Computed values

La6CuAs2 (No. 189) | r²SCAN+rVV10 | E_above_hull 54 meV per atom | cohesive energy 4.76 eV atom⁻¹ | DOS at the Fermi level 0.89 per eV per atom | γ_bare 18.90 mJ/(mol K²) | theoretical density 6.90 g/cm3
SrLaMg2Co (P4/mmm) | DFT-r2SCAN | E_above_hull 98 meV per atom | cohesive energy 2.77 eV atom⁻¹ | DOS at the Fermi level 0.52 per eV per atom | γ_bare 6.10 mJ/(mol K²) | theoretical density 3.92 g/cm3
LuIn2Sn (No. 123) | DFT-r2SCAN | E_above_hull 26 meV per atom | cohesive energy 3.48 eV atom⁻¹ | DOS at the Fermi level 0.43 per eV per atom | γ_bare 4.08 mJ/(mol K²) | theoretical density 8.96 g/cm3 | formation energy E_f calculated with spin–orbit coupling (SOC) -0.382 eV atom⁻¹
La2RuAuC (No. 123) | DFT-r2SCAN | E_above_hull 27 meV per atom | cohesive energy 5.56 eV atom⁻¹ | DOS at the Fermi level 0.47 per eV per atom | γ_bare 5.50 mJ/(mol K²) | theoretical density 8.80 g/cm3 | formation energy E_f calculated with spin–orbit coupling (SOC) -0.525 eV atom⁻¹
Y2Rh3IrSi4 (No. 115) | DFT-r2SCAN | E_above_hull 64 meV per atom | cohesive energy 6.16 eV atom⁻¹ | DOS at the Fermi level 0.53 per eV per atom | γ_bare 12.4 mJ/(mol K²) | theoretical density 8.00 g/cm3 | formation energy E_f calculated with spin–orbit coupling (SOC) -1.123 eV atom⁻¹
PdSbSe3 (P21/m) | r²SCAN+rVV10 | E_above_hull 71 meV per atom | cohesive energy 3.32 eV atom⁻¹ | DOS at the Fermi level 0.70 per eV per atom | γ_bare 8.25 mJ/(mol K²) | theoretical density 6.67 g/cm3 | formation energy E_f calculated with spin–orbit coupling (SOC) -0.249 eV atom⁻¹
Mg2AgAu5 (No. 139) | DFT-r2SCAN | E_above_hull 21 meV per atom | cohesive energy 3.29 eV atom⁻¹ | DOS at the Fermi level 0.28 per eV per atom | γ_bare 5.36 mJ/(mol K²) | theoretical density 13.71 g/cm3 | formation energy E_f calculated with spin–orbit coupling (SOC) -0.370 eV atom⁻¹
Er3Ga5 (No. 62) | DFT-r2SCAN | E_above_hull 7 meV per atom | DOS at the Fermi level 0.45 per eV per atom | γ_bare 8.48 mJ/(mol K²) | theoretical density 8.70 g/cm3
Ba5Pd2Ag (No. 140) | DFT-r2SCAN | E_above_hull 25 meV per atom | cohesive energy 3.04 eV atom⁻¹ | DOS at the Fermi level 0.66 per eV per atom | γ_bare 12.56 mJ/(mol K²) | theoretical density 5.57 g/cm3
Ti8VSn2 (Immm) | DFT-r2SCAN | E_above_hull 68 meV per atom | cohesive energy 4.61 eV atom⁻¹ | DOS at the Fermi level 0.70 per eV per atom | γ_bare 18.3 mJ/(mol K²) | theoretical density 5.69 g/cm3 | formation energy E_f calculated with spin–orbit coupling (SOC) -0.184 eV atom⁻¹
Sc3SeS2 (No. 71) | DFT-r2SCAN | E_above_hull 53 meV per atom | cohesive energy 5.42 eV atom⁻¹ | DOS at the Fermi level 0.53 per eV per atom | γ_bare 7.44 mJ/(mol K²) | theoretical density 4.14 g/cm3
CaNi4Ga4 (No. 137) | DFT-r2SCAN | E_above_hull 84 meV per atom | cohesive energy 3.94 eV atom⁻¹ | DOS at the Fermi level 0.61 per eV per atom | γ_bare 12.87 mJ/(mol K²) | theoretical density 6.98 g/cm3
LaYIn4 (No. 216) | DFT-r2SCAN | E_above_hull 89 meV per atom | cohesive energy 3.48 eV atom⁻¹ | DOS at the Fermi level 0.44 per eV per atom | γ_bare 6.30 mJ/(mol K²) | theoretical density 7.24 g/cm3
Ti3Rh4Cu (No. 123) | DFT-r2SCAN | E_above_hull 28 meV per atom | cohesive energy 5.69 eV atom⁻¹ | DOS at the Fermi level 0.65 per eV per atom | γ_bare 12.32 mJ/(mol K²) | theoretical density 9.09 g/cm3
Ti2MnRh2CuAl2 (No. 115) | DFT-r2SCAN | E_above_hull 0.0 meV per atom | cohesive energy 5.02 eV atom⁻¹ | DOS at the Fermi level 0.31 per eV per atom | γ_bare 5.76 mJ/(mol K²) | theoretical density 7.30 g/cm3
Ta2CSeS (No. 156) | r²SCAN+rVV10 | E_above_hull 6 meV per atom | cohesive energy 7.03 eV atom⁻¹ | DOS at the Fermi level 0.19 per eV per atom | γ_bare 2.25 mJ/(mol K²) | theoretical density 9.70 g/cm3 | formation energy E_f calculated with spin–orbit coupling (SOC) -0.994 eV atom⁻¹
Cr2FeAl (No. 71) | DFT-r2SCAN | E_above_hull 156 meV per atom | cohesive energy 3.81 eV atom⁻¹ | DOS at the Fermi level 0.45 per eV per atom | γ_bare 4.28 mJ/(mol K²) | theoretical density 6.23 g/cm3
LaAg3Al2 (No. 191) | DFT-r2SCAN | E_above_hull 85 meV per atom | cohesive energy 3.56 eV atom⁻¹ | DOS at the Fermi level 0.51 per eV per atom | γ_bare 7.14 mJ/(mol K²) | theoretical density 7.07 g/cm3
ordered GeTe0.5Se0.5 (No. 6) | r²SCAN+rVV10 | E_above_hull 58 meV per atom | cohesive energy 3.43 eV atom⁻¹ | DOS at the Fermi level 0.003 per eV per atom | γ_bare 0.014 mJ/(mol K²) | theoretical density 5.73 g/cm3 | formation energy E_f calculated with spin–orbit coupling (SOC) -0.093 eV atom⁻¹
Fe6Co (No. 166) | DFT-r2SCAN | E_above_hull 8 meV per atom | cohesive energy 4.74 eV atom⁻¹ | DOS at the Fermi level 0.60 per eV per atom | γ_bare 9.80 mJ/(mol K²) | theoretical density 8.10 g/cm3
Mg4PdIn2 (No. 65) | DFT-r2SCAN | E_above_hull 77 meV per atom | cohesive energy 2.50 eV atom⁻¹ | DOS at the Fermi level 0.28 per eV per atom | γ_bare 4.62 mJ/(mol K²) | theoretical density 4.83 g/cm3
YV2Fe10 (No. 71) | DFT-r2SCAN | E_above_hull 63 meV per atom | cohesive energy 4.65 eV atom⁻¹ | DOS at the Fermi level 0.53 per eV per atom | γ_bare 16.1 mJ/(mol K²) | theoretical density 7.12 g/cm3
Sc2MnFeSi2C (Cm) | DFT-r2SCAN | E_above_hull 5 meV per atom | cohesive energy 5.30 eV atom⁻¹ | DOS at the Fermi level 0.39 per eV per atom | γ_bare 6.37 mJ/(mol K²) | theoretical density 4.52 g/cm3
Ba2RhInN (No. 123) | r²SCAN+rVV10 | E_above_hull 106 meV per atom | cohesive energy 4.06 eV atom⁻¹ | DOS at the Fermi level 0.59 per eV per atom | γ_bare 7.00 mJ/(mol K²) | theoretical density 6.37 g/cm3